First-principles data

With r²SCAN+U, we obtain for CuCrSbO6 (space group #102) a local magnetic moment on Cu of 1.03 μB and a local magnetic moment on Cr of -1.69 μB.
With r²SCAN+rVV10, against HSE06's band edges, we obtain for interstitial H in GaCl (space group Cmcm) a donor ionization energy ΔE_D from the conduction band edge of 0.55 eV, an energy of the defect's acceptor level (E_VBM = 0) of 1.16 eV, a depth of the defect's deepest level from the nearer band edge of 0.55 eV and a defect formation energy of interstitial hydrogen in the +1 charge state for E_F at the top of the valence band of 0.06 eV.
With r²SCAN+SOC, we obtain for Ag9Cu (space group #83) (remark: doubtful: it includes the strain energy of another functional's geometry) a formation energy of 0.0 eV per atom.
Calculations on hcp Cu (space group P63/mmc) with r²SCAN yield a number of electrons in occupied 3d states per Cu atom of 9.8 and a mean energy of the filled copper 3d states measured from the Fermi level of -2.99 eV.
With LDA, we obtain for InGa5AsP5 (space group P3m1) an electron effective mass of 0.11 m_e.
Calculations on Ag2MgSnS4 (space group P-42m) with r²SCAN yield a ∂E_g/∂p of 20.9 meV/GPa, a calculated band gap volume deformation potential of -1.20 eV, a calculated hydrostatic deformation potential of the lowest direct gap (dE/d ln V) of -1.20 eV and a modulus of hydrostatic compression of 57.4 GPa.
With r²SCAN+U, we obtain for V2O3F3 (space group P1) a shear elastic modulus of 42.7 GPa, a Young's modulus of 86.2 GPa, a Poisson coefficient of 0.01, a D_calc of 3.44 g/cm^3, a modulus of hydrostatic compression of 22.6 GPa and a universal anisotropy of 2.1.
With r²SCAN, we obtain for Sc3Ge2S (space group #71) a principal component of the electric field gradient at the germanium site of 8.33 ×10²¹ V/m², a quadrupole asymmetry parameter for germanium of 0.44, a magnitude of C_Q(Ge) of 39.5 MHz, a highest Ge NQR frequency of 6.47 MHz, a principal component of the electric field gradient at the sulfur site of -0.50 ×10²¹ V/m² and a quadrupole asymmetry parameter for sulfur of 0.69.